Crystal  Symmetry  System  Method  Result
Ni2PtCu5  I4/mmm  -  DFT-r2SCAN  E$_f$ -0.03 eV/atom
strontium rhodium silicide Sr$_3$Rh$_3$Si$_2$  Pnma  -  DFT-r2SCAN  N(E$_F$) 0.51 per eV per atom
LaBiCu2O2Se2  P4mm  F on O's site  DD-RSH-CAM  (1+/0) CTL above the VBM 1.30 eV; (1+/0) CTL below the CBM 0.00 eV
VCrRuGa intermetallic  F$\bar{4}$3m  -  DFT-r2SCAN  interband imaginary permittivity ε″ at 0.5 eV 34; interband imaginary permittivity ε″ at 0.75 eV 18; interband imaginary permittivity ε″ at 1 eV 14; interband imaginary permittivity ε″ at 1.25 eV 12; interband imaginary permittivity ε″ at 1.5 eV 22; interband imaginary permittivity ε″ at 2 eV 22